Computed values

- Cr1 Cu2 Fe5 in I4/mmm: rVV10 (remark: doubtful) cell volume (16 atoms) 184.6 Å³, volume per atom 11.54 Å³
- As1 Mn1 S4 in C2/m: r2SCAN+rVV10 cell volume 230.9 Å³, number of atoms in the cell 12